Simulation summary

Sc-Ni-Ir-Zn compound ScNiIrZn (Pmmm, No. 47) by r2SCAN meta-GGA → resistivity × MFP, worst axis 34.3 ×10⁻¹⁶ Ω m²
Ca-Rh-In compound Ca8Rh2In (C2, No. 5) by r2SCAN meta-GGA → resistivity × MFP, worst axis 44.8 ×10⁻¹⁶ Ω m²
Mn-Fe-Pt compound Mn6FePt (P4/mmm, No. 123) by r2SCAN meta-GGA → resistivity × MFP, worst axis 18.1 ×10⁻¹⁶ Ω m², transport spin polarization 31 %
Ca-Au-Sn compound Ca8AuSn2 (C2/m, No. 12) by r2SCAN meta-GGA → resistivity × MFP, worst axis 66.6 ×10⁻¹⁶ Ω m², transport spin polarization 35 %
zinc gallium telluride Zn2GaTe4 (I-42m, No. 121) by r2SCAN+rVV10 → resistivity × MFP, worst axis 25.6 ×10⁻¹⁶ Ω m²
ZrIrIn2 (Cmcm) by r2SCAN meta-GGA → resistivity × MFP, worst axis 66.7 ×10⁻¹⁶ Ω m²
Cu-Ga compound CuGa8 (I4/mmm, No. 139) by r2SCAN meta-GGA → resistivity × MFP, worst axis 8.24 ×10⁻¹⁶ Ω m²
V2CSe2 (R-3m, No. 166) by r2SCAN+rVV10 → resistivity × MFP, worst axis 266 ×10⁻¹⁶ Ω m²
Dy3Os (Pnma) by r2SCAN meta-GGA → resistivity × MFP, worst axis 33.7 ×10⁻¹⁶ Ω m²
La3GeS2 (P-3m1) by r2SCAN+rVV10 → resistivity × MFP, worst axis 28.4 ×10⁻¹⁶ Ω m²
In-Ga-Sn compound In5Ga2Sn (P-1, No. 2) by r2SCAN meta-GGA → resistivity × MFP, worst axis 11.9 ×10⁻¹⁶ Ω m²
Sc2Rh4Pd2B (I4/mmm) by r2SCAN meta-GGA → resistivity × MFP, worst axis 13.4 ×10⁻¹⁶ Ω m², transport spin polarization -22 %
Sc2Ni2Sn3 (Cmcm) by r2SCAN meta-GGA → resistivity × MFP, worst axis 26.8 ×10⁻¹⁶ Ω m²
Ti-Pd compound TiPd4 (I4/m, No. 87) by r2SCAN meta-GGA → resistivity × MFP, worst axis 16.1 ×10⁻¹⁶ Ω m²
barium strontium lanthanum telluride Ba3SrLa2Te6 (C2/m, No. 12) by r2SCAN+rVV10 → resistivity × MFP, worst axis 36.8 ×10⁻¹⁶ Ω m²
Ta5Ga3 (I4/mcm) by r2SCAN meta-GGA → resistivity × MFP, worst axis 33.2 ×10⁻¹⁶ Ω m²
TaMnP (Pnma) by r2SCAN meta-GGA → resistivity × MFP, worst axis 18.1 ×10⁻¹⁶ Ω m²
MgAg3Zn4 (Immm) by r2SCAN meta-GGA → resistivity × MFP, worst axis 9.82 ×10⁻¹⁶ Ω m²
Sc3CoGa2 (Pnma) by r2SCAN meta-GGA → resistivity × MFP, worst axis 60.7 ×10⁻¹⁶ Ω m²
iridium vanadium sulfide IrV2S4 (C2/m, No. 12) by r2SCAN meta-GGA → resistivity × MFP, worst axis 76.2 ×10⁻¹⁶ Ω m²
Pr-Sn compound Pr5Sn3 (P63/mcm, No. 193) by r2SCAN meta-GGA → resistivity × MFP, worst axis 51.8 ×10⁻¹⁶ Ω m², transport spin polarization 38 %
V-Co-Ni compound VCoNi2 (I-4m2, No. 119) by r2SCAN meta-GGA → resistivity × MFP, worst axis 11.6 ×10⁻¹⁶ Ω m², transport spin polarization 17 %
Zr6SbN (R-3) by r2SCAN meta-GGA → resistivity × MFP, worst axis 31.6 ×10⁻¹⁶ Ω m²
Ni-Ru-Al compound NiRuAl2 (P4/mmm, No. 123) by r2SCAN meta-GGA → resistivity × MFP, worst axis 18.7 ×10⁻¹⁶ Ω m²